Calculated properties

Within r2SCAN, NbGeO4 [Cmmm, #65] is found to have a cell volume V (Z = 2) of 126.7 Å³ and a volume per atom of 10.56 Å³.
ZrNiSb [Pnma, #62] was studied in PBE, where its cell volume V (Z = 4) equals 216.0 Å³.
B1 indium phosphide was studied in PBEsol, where its volume of the unit cell equals 162.0 Å³ and its number of atoms in the cell equals 8.
YLu3Zn2In2 [I4mm, #107] was studied in SevenNet-l3i5 (machine-learned potential) (remark: doubtful: it relaxed to a cell whose proportions differ from the given one's by over 8%), where its cell volume equals 380.3 Å³, its number of formula units Z equals 2 and its volume per atom equals 23.77 Å³.
ScCo [Pm-3m, #221] was studied in r²SCAN-L, where its unit cell volume equals 30.56 Å³ and its number of atoms in the cell equals 2.
Within r²SCAN+rVV10, CeAgZnAs2 [P3m1] is found to have a cell volume V (5 atoms) of 110.4 Å³ and a volume per atom of 22.08 Å³.
Within PET-MAD-S 1.6 (machine-learned potential), fluorite-type magnesium fluoride [Fm-3m, #225] is found to have a unit-cell volume (12 atoms) of 118.8 Å³.
CoIn3 [P42/mnm, #136] was studied in PBEsol, where its unit cell volume (Z = 4) equals 324.7 Å³.
Within LDA, Al (aluminum) is found to have a conventional cell volume of 63.18 Å³ and a number of atoms in the cell of 4.
Within EAM (force field), AgCu [C2/m, #12] is found to have a unit cell volume (8 atoms) of 118.6 Å³.
Within r2SCAN, MgPd6BBi [F-43m] is found to have a unit cell volume (Z = 4) of 557.3 Å³ and a volume per atom of 15.48 Å³.
Within r2SCAN, Cu3AgPb2S4Se2 [P1, #1] is found to have a volume of the unit cell (Z = 1) of 278.4 Å³.
Within HSE06, behierite (tantalum borate) is found to have a cell volume of 211.2 Å³ and a number of formula units Z of 4.
Within PET-OMATPES (a learned potential that was trained on r²SCAN), at its own relaxed structure and not DFT's, tetragonal dimanganese boride [I4/mcm, #140] is found to have a cell volume V of 109.2 Å³, a number of atoms in the cell of 12 and a volume per atom of 9.100 Å³.
Within r2SCAN, CsAg3Te3 [Pm-3n, #223] is found to have a unit cell volume of 474.6 Å³ and a number of formula units Z of 2.
Within HSE06, MgAg2SnTe4 [C2] is found to have a conventional cell volume (Z = 2) of 539.5 Å³.
Within PET-OMat-S+D3(BJ) (machine-learned potential), Na2H16SO12 [P-1, #2] is found to have a unit cell volume (62 atoms) of 525.4 Å³.
Nb4P2O [P-6m2, #187] was studied in MACE-MPA-0 (machine-learned potential), where its unit cell volume (7 atoms) equals 107.2 Å³.
Within PBEsol, Co6TiSi4 [P-6m2, #187] is found to have a unit cell volume of 124.6 Å³, a number of atoms in the cell of 11 and a volume per atom of 11.33 Å³.
Nb2AuAl3 [R-3m] was studied in PBEsol, where its cell volume (hexagonal axes) equals 284.8 Å³, its number of formula units Z equals 3 and its volume per atom equals 15.82 Å³.
B2 InY [Pm-3m, #221] was studied in rSCAN, where its unit cell volume (Z = 1) equals 52.84 Å³ and its volume per atom equals 26.42 Å³.
Na4SrCS [P-6m2, #187] was studied in MACE-MPA-0 (machine-learned potential) (remark: doubtful: it relaxed to a cell whose proportions differ from the given one's by over 8%), where its volume of the unit cell equals 172.2 Å³, its number of formula units Z equals 1 and its volume per atom equals 24.60 Å³.
Within r2SCAN, CaNiSi2O6 [C2/c] is found to have a unit cell volume of 435.6 Å³ and a number of atoms in the cell of 40.
CaTi4N6 [Cmcm, #63] was studied in r2SCAN, where its cell volume V (44 atoms) equals 466.4 Å³.